DFT results

crystal  symmetry  functional  modulus of the oxygen nuclear quadrupole coupling e²Qq/h [MHz]  highest zero-field quadrupole resonance frequency of the O nuclei [MHz]
ScIr2O6  P-31m  r2SCAN  4.52  1.30